Computed values

| formula | symmetry | functional | net magnetic moment μ [μB per atom] |
|---|---|---|---|
| MnCd2S3 | No. 8 | DFT-r2SCAN | 0.00 |
| GeV2S7 | No. 1 | r2SCAN+rVV10 | 0.00 |
| Cu4EuP3 | No. 123 | DFT-r2SCAN | 0.83 |
| spinel zinc silicate | - | DFT-r2SCAN | 0.00 |